compound  symmetry  case  functional  net moment [μB per atom]  experiment
Li3TlI4  I-42m  -  DFT-PBE  0.00  -
RbKLaSbO$_5$  No. 129  -  DFT-r2SCAN  0.00  -
α-iron  -  -  DFT-r2SCAN  2.65  saturation moment per atom 2.21 μB (α, bcc)
wurtzite indium(III) antimonide  No. 186  -  r2SCAN+rVV10  0.00  -
delafossite LuAgO2  R-3m  -  DFT-r2SCAN  0.00  -
Fe2CoNi  Cmcm  (001) surface, 6.1 Å film  DFT-r2SCAN  2.14  -
RaNiS2  Cmcm  -  r2SCAN+rVV10  0.00  -
Zr3Ru4Si4  Immm  -  DFT-PBE  0.00  -
CuIn$_2$Se$_4$  No. 82  -  r2SCAN+rVV10  0.00  -
Cd2MnI6  Pm  -  r2SCAN+U  0.00  -
W2O3Br4  C2/m  -  r2SCAN+rVV10  0.00  -
monoclinic scandium oxyfluoride  No. 14  -  DFT-r2SCAN  0.00  -
Y2CuBr  R-3m  -  DFT-r2SCAN  0.00  -
RbNbCl$_3$  No. 187  -  r2SCAN+rVV10  0.00  -
Na$_2$PdSb  No. 216  -  DFT-r2SCAN  0.00  -
Na$_3$WO$_4$Br  No. 129  -  DFT-r2SCAN  0.00  -